r²SCAN+U+rVV10 run on FeOCl [#59] finished: me* along a = 0.97 m_e
r²SCAN run on Mg6Pd2Sn [#71] finished: resistivity–mean free path product along the worst axis = 21.9 ×10⁻¹⁶ Ω m²
r²SCAN run on MoP4 [#15] finished: first-neighbor distance r(P–P) = 2.20 angstrom, distance between the nearest molybdenum and phosphorus atoms = 2.39 angstrom
HSE run on Sr4CuRh2O9 [#5] finished: calculated energy band gap = 1.0 eV
SevenNet-l3i5+D3(BJ) (machine-learned potential) run on In6NP4As [R3], -2% biaxial strain in the (0001) plane finished: lowest optical phonon frequency at Γ (imaginary shown as negative) = 54.56 cm^-1
the RPA on formation and cohesion (on r²SCAN's orbitals) run on rock-salt PbSe [Fm-3m] finished: RPA formation energy = -0.63 eV atom⁻¹, RPA cohesive energy = 3.31 eV atom⁻¹ [measured: formation enthalpy = -102.9 kJ/mol, or -0.5332 eV/atom (298 K), cohesive energy = 523 kJ/mol (heats of formation)]
G₀W₀@r²SCAN run on magnesite (MgCO3) [#167] finished: lowest direct r2SCAN+G0W0 bandgap = 9.59 eV, direct QP gap minus fundamental QP gap (G_0W_0 from r2SCAN) = 0.42 eV
r²SCAN run on DyFe4Ge2 [#136] finished: distance between the nearest iron and germanium atoms = 2.43 angstrom, distance between the nearest dysprosium and germanium atoms = 2.96 angstrom